SevenNet-0 (machine-learned potential) predicts that Cu2AlGaTe4 in C2 has an E<sub>mix</sub> (ref. CuGaTe<sub>2</sub> and CuAlTe<sub>2</sub>, both I-42d) of -3.185 meV atom⁻¹.